Formula  Space group  System  Method  Remark  Result  expt.
Rb2SnBr2F4  I4/mmm  -  r2SCAN+rVV10  -  E_hull 59 meV/atom; atomization energy per atom 3.73 eV atom⁻¹; density 4.29 g/cm3; SOC-corrected formation energy -2.438 eV atom⁻¹  -
La11V12O36  P1  -  r2SCAN+U  -  nearest-neighbour V–O distance 1.76 angstrom; nearest-neighbour La–O distance 2.37 angstrom  -
CaMo6Te6  P-6  neutral Te vacancy (site 1 of 2), 26-atom cell, from the pure elements  MS1  doubtful: it includes the strain energy of another functional's geometry  defect formation energy 2.37 eV  -
ZrTiC2  R-3m  -  DFT-r2SCAN  -  rigidity modulus 175 GPa; Young's modulus 423 GPa  -
orthorhombic TiTaPt2  Cmmm  -  DFT-r2SCAN  -  d ln M/d ln V 1.79; bulk modulus under hydrostatic loading 236 GPa  -
orthorhombic Nb3Mn2Ga3  Immm  -  DFT-r2SCAN  -  ΔEf -0.23 eV atom⁻¹  -
cubic Ti4Bi3  I-43d  -  DFT-r2SCAN  -  plasma frequency ωp 1.77 eV; Fermi velocity vF (rms) 2.29 ×10⁵ m/s; figure of merit ρ0λ 39.2 ×10⁻¹⁶ Ω m²  -
monoclinic LiAuP2  C2/m  Zn_Au defect, substituted fraction x = 1/12  DFT (LDA)  doubtful: it includes the strain energy of another functional's geometry  substitution energy E_sub 0.49 eV  -
WNiP2  P63/mmc  -  DFT-r2SCAN  -  resistivity × MFP, worst axis 21.8 ×10⁻¹⁶ Ω m²  -
Ca2MgO3  Immm  at 1.5 GPa  DFT-r2SCAN  -  lowest Γ-point phonon frequency excluding acoustic modes (imaginary reported as negative) 46.50 cm^-1; ε∞ (isotropic average) 3.441; n∞ (orientational average) 1.855  -
rhombohedral Sc4AgAu2Ga  R-3m  -  DFT-r2SCAN  -  C11 167 GPa; C12 75.2 GPa; C13 64.5 GPa; C33 172 GPa; C44 31.3 GPa; C14 -15.2 GPa  -
P63/mmc WS2(0001)/C2/c SrGa4O7(100)  -  -  r2SCAN+rVV10  -  separation work 0.54 J/m^2; minimum interfacial distance 2.60 angstrom; interface dipole potential -1.55 eV  -
orthorhombic In3GaSbAs3  Amm2  -  SG4  -  lowest Γ-point phonon frequency excluding acoustic modes (imaginary reported as negative) 37.16 cm^-1  -
monoclinic Mg2AsPO7  Cm  -  DFT-r2SCAN  -  mean net atomic charge of Mg from Bader analysis 1.78 e; mean net atomic charge of As from Bader analysis 2.94 e; mean net atomic charge of P from Bader analysis 3.90 e; mean net atomic charge of O from Bader analysis -1.49 e  -
tetragonal Cu4Au4Ga  I4/mmm  -  DFT-r2SCAN  -  calculated electronic band gap 0.00 eV  -
YPd2Si  Pnma  (100) surface, 3.6 Å film  MACE-MPA-0 (machine-learned potential)  -  surface formation energy 1.50 J/m^2  -
trigonal Ga4AlBAs6  P3m1  (11-20) in-plane biaxial strain of +1%  r2SCAN0  -  calculated direct gap Eg,dir 1.458 eV  -
chalcopyrite zinc germanium diphosphide  -  V_P defect  r2SCAN with HSE06 band edges  further charges may be stable  PL FWHM (300 K, electron capture, initial charge 0) 0.28 eV  -
orthorhombic Ca2ZnO3  Cmc21  CB electrons  HSE06 + spin-orbit coupling  -  thermoelectric power at 600 K and a carrier density of 1e+18 cm⁻³ -471 uV/K; thermoelectric power at 600 K and a carrier density of 1e+19 cm⁻³ -277 uV/K; thermoelectric power at 600 K and a carrier density of 1e+20 cm⁻³ -108 uV/K  -
orthorhombic EuPdSn  Pnma  -  DFT-r2SCAN  -  Sn 5s electron count per atom (filled states) 1.3; mean energy of the filled tin 5s states measured from the Fermi level -7.61 eV; Sn 5p electron count per atom (filled states) 2.7; mean energy of the filled tin 5p states measured from the Fermi level -2.49 eV  -
monoclinic ErYO2Te  P21/m  -  DFT-r2SCAN  4f levels left out  calculated smallest direct band-gap energy Eg,dir 2.86 eV; calculated band gap with SOC 2.12 eV; calculated direct gap Eg,dir with spin-orbit coupling included 2.78 eV  -
tetragonal WO3 (tungstia)  P-421m  -  DFT-r2SCAN  -  calculated electronic band gap 1.62 eV  WO3 (monoclinic, P21/c): band gap 2.8 eV
BeO  P42/mnm  -  DFT-r2SCAN  -  incompressibility 213 GPa  BeO (P63mc): bulk modulus 220.1 GPa (adiabatic)
cubic RbK4Np3O12  Im-3m  -  DFT-HSE06  -  calculated electronic band gap 2.85 eV  -
Y3ScC2Te2  P3m1  -  DFT-r2SCAN  -  imaginary part of the dielectric constant due to interband transitions at 3 eV 6.1; imaginary part of the dielectric constant due to interband transitions at 5 eV 9.3  -
α-copper(II) diphosphate  -  -  r2SCAN and HSE06  -  frequency of the most intense IR-active phonon 1022 cm^-1; integrated IR intensity (strongest peak) 2147 km/mol; sum of infrared (IR) band intensities 8661 km/mol; max. polar LO freq. 1276 cm^-1  -
trigonal GdAg2CrO4  P-3m1  -  r2SCAN+U  -  electric field gradient Vzz at Ag -19.5 ×10²¹ V/m²; ηQ(Ag) 0.00; electric field gradient Vzz at Gd 4.39 ×10²¹ V/m²; ηQ(Gd) 0.00; magnitude of e²qQ/h at the Gd site 135 MHz; maximum gadolinium nuclear quadrupole resonance (NQR) frequency 67.4 MHz  -
tetragonal SrZn2CdGa  I4mm  -  PET-MAD-S 1.6 (machine-learned potential)  -  elastic stiffness coefficient c44 22.96 GPa; VRH Poisson's ratio 0.309; aggregate compressional wave velocity VP 3.663 km/s; shear sound speed (polycrystalline) 1.927 km/s; θD^el 229.7 K  -
triclinic C16H10AgF6N4O2Sb  P-1  -  r2SCAN+rVV10  -  electric field gradient Vzz at Ag 6.34 ×10²¹ V/m²; ηQ(Ag) 0.59; electric field gradient Vzz at Sb 1.25 ×10²¹ V/m²; ηQ(Sb) 0.43; magnitude of e²qQ/h at the Sb site 16.5 MHz; maximum antimony nuclear quadrupole resonance (NQR) frequency 4.78 MHz  -
rhombohedral KRhSe2  R3m  -  PET-OMat-S (machine-learned potential)  -  cell volume per atom 23.5 Å^3/atom  -
tetragonal CaLa2Sn  P4/mmm  -  DFT-r2SCAN  -  incompressibility 39 GPa  -
WRuB  Pnma  99Ru Mössbauer spectrum  DFT-r2SCAN  -  isomer shift (IS) at the Ru site relative to Ru metal -0.07 mm/s; signed quadrupole coupling constant (QCC) of Ru -0.53 mm/s; electric field gradient Vzz at Ru -6.85 ×10²¹ V/m²; ηQ(Ru) 0.21  -